Computed values

crystal & space group & theory & modulus of elasticity in shear [GPa] & modulus of elasticity in tension [GPa] & Poisson's ratio σ & crystal density [g/cm3] & incompressibility K [GPa] & universal anisotropic index \\
\hline
MnNiIr2 & I-4m2 & r²SCAN & 123 & 317 & 0.29 & 15.8 & 253 & 0.86 \\